According to r2SCAN + spin-orbit coupling, K2MgH4 (I4/mmm, #139) has a SOC-corrected r2SCAN band gap of 4.03 eV. At the r2SCAN + spin-orbit coupling level, NaBi(SeO4)2 (C2/m, #12) shows a SOC-corrected r2SCAN band gap of 3.19 eV. According to r2SCAN + spin-orbit coupling, K3Y(BO3)2 (Pnnm, #58) has a SOC-corrected r2SCAN band gap of 3.75 eV. According to r2SCAN + spin-orbit coupling, MgAu2F8 (I-4) has a SOC-corrected r2SCAN band gap of 2.61 eV. According to r2SCAN + spin-orbit coupling, Bi3Te4O10Cl5 (C2/m, #12) has a SOC-corrected r2SCAN band gap of 2.70 eV. According to r2SCAN + spin-orbit coupling, Cs2BeBr4 (Pnma) has a SOC-corrected r2SCAN band gap of 5.37 eV. According to r2SCAN + spin-orbit coupling, K2HgBr2Cl2 (Pbam) has a SOC-corrected r2SCAN band gap of 2.53 eV. At the r2SCAN + spin-orbit coupling level, K2LiBO3 (C2, #5) shows a SOC-corrected r2SCAN band gap of 4.48 eV. At the r2SCAN + spin-orbit coupling level, SnGeSe2 (Pmc21) shows a SOC-corrected r2SCAN band gap of 0.89 eV. At the r2SCAN + spin-orbit coupling level, ordered Rb0.5Li3.5SiO4 (C2/m, #12) shows a SOC-corrected r2SCAN band gap of 5.67 eV. At the r2SCAN + spin-orbit coupling level, ordered Mg0.5Zn0.5Br2 (C2/m, #12) shows a SOC-corrected r2SCAN band gap of 3.87 eV. At the r2SCAN + spin-orbit coupling level, silica (Imma, #74) shows a SOC-corrected r2SCAN band gap of 6.18 eV. When SiO2 (phase not stated) is measured, the band gap is 8.8 eV (approximate value). According to r2SCAN + spin-orbit coupling, Ba3TiO5 (I4/mcm) has a SOC-corrected r2SCAN band gap of 3.15 eV. According to r2SCAN + spin-orbit coupling, Nb2Ru3Sn2 (R3m) has a SOC-corrected r2SCAN band gap of 0.26 eV. At the r2SCAN + spin-orbit coupling level, bismuth sulfide (C2/m, #12) shows a SOC-corrected r2SCAN band gap of 0.40 eV. Experiment gives Bi2S3 (Pnma) a band gap of 1.3 eV (direct). According to r2SCAN + spin-orbit coupling, InAsSe3S (P1) has a SOC-corrected r2SCAN band gap of 1.33 eV. According to r2SCAN + spin-orbit coupling, Li2(SH)(SeH) (Pm, #6) has a SOC-corrected r2SCAN band gap of 3.48 eV. At the r2SCAN + spin-orbit coupling level, Na4TcN3 (Cc, #9) shows a SOC-corrected r2SCAN band gap of 2.05 eV. According to r2SCAN + spin-orbit coupling, C12H6Cl2N4O5 (P-1) has a SOC-corrected r2SCAN band gap of 2.26 eV. At the r2SCAN + spin-orbit coupling level, Na3O(NO2) (I4cm) shows a SOC-corrected r2SCAN band gap of 1.25 eV. At the r2SCAN + spin-orbit coupling level, AuRhCl4 (C2/c, #15) shows a SOC-corrected r2SCAN band gap of 1.93 eV. According to r2SCAN + spin-orbit coupling, Ca12Bi4PN3 (Im-3m, #229) has a SOC-corrected r2SCAN band gap of 0.32 eV. According to r2SCAN + spin-orbit coupling, Mg3MnH7 (P6_3/mmc, #194) has a SOC-corrected r2SCAN band gap of 2.10 eV. At the r2SCAN + spin-orbit coupling level, RbLi2ScBr6 (R-3) shows a SOC-corrected r2SCAN band gap of 3.51 eV.